PBE0 run on beta-gallium oxide in C2/m, #12, v_Ga–Ca_Ga complex (remark: Ca_Ga–v_Ga(-3) may not be converged; Ca_Ga–v_Ga can rearrange into a lower defect; the host may rearrange around v_Ga(-2); v_Ga can rearrange into a lower defect) finished: association energy for Ca_Ga′ + v_Ga′′ ⇌ (Ca_Ga-v_Ga)′′′ (> 0 is attractive) = -0.18 eV
r2SCAN with spin–orbit coupling run on CoRhTiZn in F-43m, #216 finished: m_L(Rh) with spins along the a direction = 0.004 μB